First-principles data

Crystal, Space group, Case, Theory, Result
RbKCaH4, I4mm, +3.6% shear strain between [001] and [100], DFT (PBEsol), "minimum optical phonon frequency ω_min at the Γ point (imaginary modes negative) 64.98 cm^-1; orientationally averaged electronic relative permittivity εr,∞ 3.072; orientationally averaged refractive index in the long-wavelength limit 1.753"
HfRh2Sc2, "P-3m1, #164", -, DFT (PBEsol), minimum optical phonon frequency ω_min at the Γ point (imaginary modes negative) 126.7 cm^-1